Calculated properties

- Pd1 V8 in I4/mmm: GGA-PBEsol volume of the conventional unit cell 235.6 Å³, number of atoms in the cell 18